{"compound": "interfacial Sb_Si in the graded model of SiO2 on Si(001)", "system": "sheet concentration of 1.69×10¹⁴ atoms/cm²", "method": "HSE06", "remark": "a nearly equal site gives another shift; energies inside the oxide are probably several eV too high; an idealized interface; this method failed its lab check", "ΔE vs. main interface site (Si site, Si interior) [eV]": -0.07, "energy for Si-site substitution in the third atomic layer of Si with respect to the main interfacial site [eV]": 0.00, "dopant energy on the Si lattice site in the second Si atomic layer from the interface, relative to the primary interface site [eV]": 0.00, "energy difference ΔE (Si site in the bulk-like region of SiO2 minus main interfacial site) [eV]": 5.51}
{"compound": "Ti impurity at the Ni site of the NiGe(101)/Ge(111) heterointerface", "system": "sheet concentration of 1.79×10¹⁴ atoms/cm²", "method": "HSE06", "remark": "an idealized interface; the same calculation in r2SCAN failed its lab check", "energy change on moving the impurity from the main interface site to the Ni site in the second atomic layer of NiGe [eV]": 0.00, "energy of the impurity replacing Ge in the third atomic layer of NiGe with respect to the main interface site [eV]": -0.01, "energy difference ΔE (Ni site in the bulk-like region of NiGe minus main interfacial site) [eV]": 0.84}
{"compound": "Al in place of Si at the interface of CoSi2(111) on Si(111), type A", "system": "1.95×10¹⁴ per cm²", "method": "r²SCAN", "remark": "the contact is strongly strained; an idealized interface; this method failed its lab check", "ΔE vs. main interface site (Si site, Si interior) [eV]": 1.45, "substitutional dopant energy in the sixth silicon atomic layer from the interface, referenced to the primary interface site [eV]": 1.37, "energy for Si-site substitution in the third atomic layer of Si with respect to the main interfacial site [eV]": 1.10, "dopant energy on the Si lattice site in the second Si atomic layer from the interface, relative to the primary interface site [eV]": 0.61, "energy with respect to the main interfacial site when replacing Si in the first atomic layer of silicon [eV]": 0.44, "energy with respect to the main interfacial site when replacing silicon in the first atomic layer of CoSi2 [eV]": 0.00}